Calculated properties

Ta₃Mo/a-ZrO₂ by r2SCAN with HSE06 band edges (remark: a learned potential made the glass; doubtful) -> p-type SBH 3.91 eV
NaYZn₂F₈ (I422) by r2SCAN + spin-orbit coupling -> magnitude of the valence-band spin splitting 0.00 meV, conduction-band spin splitting Δ_c 0.00 meV
stannite-type Cu₂HgSnTe₄, +1.5% isotropic strain within the (001) plane by DFT (r2SCAN) -> minimum optical phonon frequency ω_min at the Γ point (imaginary modes negative) 36.43 1/cm
Ca₂S (R3̄m) by r2SCAN+rVV10 -> sulfur 3p occupation number per atom 5.4, sulfur 3p band centre (filled states only, Fermi level at zero) -4.47 eV
TaNi2 (I4/mmm) by PBEsol + spin-orbit coupling -> electron-phonon coupling strength 0.31, percentage of the electron-phonon coupling constant λ from the three lowest branches 50 %, superconducting critical temperature T_c 0.00 K, superconducting critical temperature T_c (anisotropic calculation) 0.00 K, phonon-enhanced Sommerfeld coefficient 4.1 mJ/(K² mol of formula units), density of states at the Fermi level for both spins 0.44 per eV per atom
Ag₂CdGeTe₃Se (Cm), In on the Cd site (InCd) by hybrid DFT (HSE06) -> donor level (+/0) above E_v 0.63 eV, donor level (+/0) below E_c 0.01 eV
TiCo3Zn2 (Cmmm) by DFT (r2SCAN) -> shear modulus μ 90.7 GPa, elastic modulus (E) 226 GPa, Poisson ratio 0.24, density 8.09 g/cm³, bulk modulus of elasticity 147 GPa, elastic anisotropy index Aᵁ 0.71
RbCdRhF₆ (Imma) by DFT (r2SCAN) -> hull distance 32 meV atom⁻¹, cohesive energy of the solid 3.71 eV atom⁻¹, density 4.48 g/cm³